Calculated properties

r2SCAN meta-GGA predicts that C5 O1 Ti6 [C2/m] has a number of 3d electrons per titanium atom in filled states of 2.7, a centroid of the occupied Ti 3d PDOS (E_F = 0) of -3.64 eV, a number of 2p electrons per carbon atom in filled states of 3.4, a centroid of the occupied C 2p PDOS (E_F = 0) of -3.54 eV, a number of 2p electrons per oxygen atom in filled states of 5.0 and a centroid of the occupied O 2p PDOS (E_F = 0) of -6.47 eV.